| crystal | symmetry | functional | result |
|---|---|---|---|
| RhMo₂Ta₃ | No. 123 | MACE-MPA-0 (machine-learned potential) | volume of the unit cell 100.0 Å³; number of formula units Z 1 |
| Cu₂GeSeTe₂ | No. 36 | SevenNet-0 (machine-learned potential) | conventional cell volume (24 atoms) 618.3 Å³ |
| Mg₂CaSb₂ | No. 164 | WC | unit-cell volume 138.8 Å³; number of atoms in the cell 5 |
| BiCu₂Ba₂Sb | No. 115 | r2SCAN+SOC | cell volume V 361.2 Å³; number of formula units Z 2 |
| Ti₂Zr₂CN₃ | No. 160 | GGA-PBEsol | unit cell volume (hexagonal axes) 258.1 Å³; number of formula units Z 3 |
| RhMgGd₄ | No. 216 | r2SCAN meta-GGA | unit-cell volume 2659 Å³; number of formula units Z 16 |
| YCoGe | P4/nmm | r2SCAN meta-GGA | unit cell volume (6 atoms) 111.5 Å³ |
| SnZn₂SiO₆ | No. 146 | rigid-ion Morse (force field) | unit-cell volume (hexagonal axes, 30 atoms) 295.9 Å³ |
| PdCu₃Ca₂Ge₂P₂ | No. 5 | SevenNet-0 (machine-learned potential) | cell volume V 341.3 Å³; number of formula units Z 2; volume per atom 17.07 Å³ |
| GaAl₂Cu₆Mg₃ | No. 12 | PET-OMAD-S (machine-learned potential) | unit cell volume 331.3 Å³; number of atoms in the cell 24; volume per atom 13.81 Å³ |
| Cr₅B₃ | No. 140 | r2SCAN meta-GGA | volume of the unit cell 288.6 Å³; number of formula units Z 4 |
| NaTlIn2Cl4 | P2/m | GGA-PBEsol | cell volume V 232.3 Å³; number of atoms in the cell 8 |
| Cu₄RbSeS₃ | No. 187 | r2SCAN meta-GGA | volume of the conventional unit cell 348.1 Å³; number of formula units Z 2 |
| CSi5 | P31m | GFN1-xTB (tight binding) | unit cell volume 214.7 Å³; number of atoms in the cell 12 |
| Li7Sb | P-6m2 | MACE-MPA-0 (machine-learned potential) | unit cell volume (Z = 1) 149.1 Å³ |
| W₇Cr₂V₃ | No. 71 | r2SCAN meta-GGA | conventional cell volume (Z = 2) 346.5 Å³ |
| In2O3 | R3m | r2SCAN meta-GGA | unit cell volume (hexagonal axes, Z = 3) 201.4 Å³ |
| Al₂Mo | No. 123 | EAM (force field) | cell volume V (Z = 1) 65.92 Å³ |
| calomel (mercury monochloride) | - | SevenNet-0+D3(BJ) (machine-learned potential) | volume of the unit cell 223.0 Å³; number of atoms in the cell 8 |
| CdAlSbTe | R3m | HSE06+D3 | cell volume V (hexagonal axes) 365.4 Å³; number of formula units Z 3 |
| Ge2BiSbSe5 | R3m | DFT-LDA | volume of the conventional unit cell (hexagonal axes) 664.0 Å³; number of formula units Z 3 |
| W₂TaNb | No. 123 | GGA-PBE | cell volume (4 atoms) 68.01 Å³ |
| ScPS | No. 129 | r2SCAN meta-GGA | conventional cell volume (6 atoms) 99.62 Å³ |
| Pb₅Mg₂S₅Se₂ | No. 160 | GGA-PBEsol | unit cell volume (hexagonal axes) 1012 Å³; number of atoms in the cell 42 |